r2SCAN+U gives La3FeO6 (lanthanum iron oxide) [No. 36] (for T = 300 K) a lattice thermal conductivity (a) of 2.9 W/(m K), a lattice thermal conductivity (b) of 2.5 W/(m K) and a lattice thermal conductivity (c) of 4.0 W/(m K).
r2SCAN+rVV10 with HSE06 band edges gives Si_Cu in La3CuSiSe7 [No. 173] (remark: further charges may be stable) a unpaired electrons (charge +3) of 0.00, a unpaired electrons (charge +2) of 1, a unpaired electrons (charge +1) of 0.00 and a unpaired electrons (charge -1) of 0.00.
DFT (r2SCAN) predicts that neutral V_Ga in Ag3Ga2AlSe6 (silver gallium aluminum selenide) [No. 82] (2d position, fractional coordinates 0, 0.5, 0.75, Ga-rich chemical potential) has a unrelaxed formation energy of 4.36 eV and a change of net moment of 1 μB.
r2SCAN+rVV10 predicts that C2H3F2NO [No. 14] has a nearest neighbours (H–N) of 1.02 Å, a nearest neighbours (C–H) of 1.09 Å, a nearest neighbours (C–O) of 1.24 Å and a nearest neighbours (C–F) of 1.36 Å.
HSE06 with spin–orbit coupling gives holes in Hg3BeSe4 (mercury beryllium selenide) [No. 121] a highest power factor over relaxation time (300 K) of 6.8 ×10¹⁰ W/(m K² s), a highest power factor over relaxation time (600 K) of 25 ×10¹⁰ W/(m K² s) and a highest power factor over relaxation time (900 K) of 47 ×10¹⁰ W/(m K² s).
DFT (r2SCAN) gives Co2NiGa3 [P-3m1] a magnetic moment of 0.00 μB per atom.
DFT-PBEsol gives Al substituting for Ge in Fe5Ge3 [P63/mcm] (1 in 12) a density of states within about 0.4 eV of the Fermi level of 0.931 states/eV per atom, a spin polarisation near the Fermi level of -56.74 %, a net spin moment of the cell of 35.06 μB and a largest spin moment on one atom of 2.321 μB.
r2SCAN with HSE06 band edges gives La on Ba's site in BaAg2MgV2O8 [P-3] (remark: further charges may be stable) a zero phonon line (hole capture at charge 0) of 3.48 eV, a relaxation energy (hole capture at charge 0) of 0.95 eV, a mean phonon energy (hole capture at charge 0) of 68 meV, a lower bound on the Huang Rhys factor (hole capture at charge 0) of 14.0 and an emission peak if radiative (hole capture at charge 0) of 2.53 eV.
hybrid DFT (HSE06) predicts that Zn4SSe3 [No. 215] (at 6 gigapascals) has a calculated smallest direct gap of 2.928 eV.
vdW-DF2 predicts that brucite Mg(OH)2 [P-3m1] has a lattice constant a of 3.209 Å and a lattice constant c of 4.918 Å. In the lab, it shows a = 3.13, c = 4.74 Å (brucite).
DFT (r2SCAN) gives V4SiAs2 [No. 140] a magnetic moment of 0.00 μB per atom.
r2SCAN shifted to the HSE06 gap gives PbCu2F6 (lead copper fluoride) [No. 12] an onset of direct absorption at 1 per μm of 4.41 eV, a calculated onset above band gap of 0.04 eV, an onset of direct absorption at 10 per μm of 4.45 eV, a direct absorption at 589 nm of 0.00 per μm and an efficiency of an ideal solar cell 0.5 μm thick by direct absorption of 0.0 %.
DFT (r2SCAN) gives Ba3LaBi2O9 (barium lanthanum bismuth oxide) [No. 164] a plasma frequency of 1.86 eV, a rms Fermi velocity of 4.07 ×10⁵ m/s, a resistivity times mean free path of 62.4 ×10⁻¹⁶ Ω m², a lowest plasma frequency of 1.06 eV, a highest plasma frequency of 2.15 eV and a resistivity times mean free path along best axis of 49.4 ×10⁻¹⁶ Ω m².
HSEsol predicts that the (001) surface of Cs2CaF4 (cesium calcium fluoride) [No. 139] (thickness t = 14.7 Å) has a surface electron affinity of 0.53 eV.
hybrid DFT (HSE06) gives Na2Zn2W2O9 (sodium zinc tungsten oxide) [No. 165] a magnetic moment of 0.00 μB per atom.
r2SCAN+rVV10 gives Cu6Sn5 (001)/tetragonal HfO2 (001) (remark: this method failed a lab check: work of separation) a work of separation of 0.665 J/m².